Calculated properties

* Rb2PbBe2F8 (space group R-3m): r²SCAN electron density of states mass 3.3 m_e, effective density of conduction states at 300 K 1.5e+20 per cm³, distance to the next conduction band 0.79 eV, hole mass 5.9 m_e, hole density of states mass 14 m_e, effective density of valence states at 300 K 1.3e+21 per cm³
* RaMg2Sb2 (space group P-3m1): r²SCAN+rVV10 electron density of states mass 1.2 m_e, effective density of conduction states at 300 K 3.2e+19 per cm³, distance to the next conduction band 1.44 eV, hole mass 0.51 m_e, hole density of states mass 1.1 m_e, effective density of valence states at 300 K 2.7e+19 per cm³
* Na2CdSnSe4 (space group I-4): r²SCAN+rVV10 electron density of states mass 0.26 m_e, effective density of conduction states at 300 K 3.3e+18 per cm³, distance to the next conduction band 1.79 eV, hole mass 0.77 m_e, hole density of states mass 0.79 m_e, effective density of valence states at 300 K 1.8e+19 per cm³
* Rb4US5 (space group I4): r²SCAN+rVV10 electron density of states mass 36 m_e, effective density of conduction states at 300 K 5.3e+21 per cm³, distance to the next conduction band 0.15 eV, hole mass 8.8 m_e, hole density of states mass 6.4 m_e, effective density of valence states at 300 K 4.1e+20 per cm³
* AcAgOSe (space group P4/nmm): r²SCAN electron density of states mass 0.23 m_e, effective density of conduction states at 300 K 2.8e+18 per cm³, distance to the next conduction band 1.64 eV, hole mass 0.72 m_e, hole density of states mass 1.5 m_e, effective density of valence states at 300 K 4.7e+19 per cm³
* SrZrTeO6 (space group P-31c): r²SCAN electron density of states mass 0.99 m_e, effective density of conduction states at 300 K 2.5e+19 per cm³, distance to the next conduction band 0.00 eV, hole mass 4.6 m_e, hole density of states mass 7.3 m_e, effective density of valence states at 300 K 4.9e+20 per cm³
* Tc2O5F4 (space group P21/c): r²SCAN+rVV10 electron density of states mass 14 m_e, effective density of conduction states at 300 K 1.3e+21 per cm³, distance to the next conduction band 0.00 eV, hole density of states mass 22 m_e, effective density of valence states at 300 K 2.5e+21 per cm³, distance to the next valence band 0.00 eV
* CsYCoBr6 (space group C2): r²SCAN+U+rVV10 electron density of states mass 9.2 m_e, effective density of conduction states at 300 K 7e+20 per cm³, distance to the next conduction band of its spin 0.44 eV, distance to the conduction bottom of the other spin 1.35 eV, hole mass 5.1 m_e, hole density of states mass 4.5 m_e